K2AgSb in Cmcm by vdW-DF3-opt1 → volume of the unit cell 520.9 Å³, number of atoms in the cell 16
Sr2CaWO6 in C2/m by DFT-PBEsol → unit cell volume (20 atoms) 273.7 Å³
thallium tin selenide (TlSn2Se3) in Immm, orthorhombic by r2SCAN+rVV10 → unit-cell volume 322.6 Å³, number of atoms in the cell 12
elemental rhodium (Rh) by optB86b-vdW → unit cell volume 55.04 Å³, number of atoms in the cell 4
AgCuAl6 intermetallic in Fm-3m, cubic by PET-OMAD-S (machine-learned potential) → cell volume V 491.5 Å³, number of atoms in the cell 32
LaGeSi in P-6m2, hexagonal by DFT (r2SCAN) → unit-cell volume (3 atoms) 69.06 Å³, volume per atom 23.02 Å³
AuAlSiO4 in I-4, tetragonal by SevenNet-0+D3(BJ) (machine-learned potential) → volume of the conventional unit cell 196.1 Å³, number of formula units Z 2
Ba3Lu(AsO4)3 in R3c, rhombohedral by hybrid DFT (HSE06) → cell volume V (hexagonal axes, Z = 6) 2131 Å³, volume per atom 18.69 Å³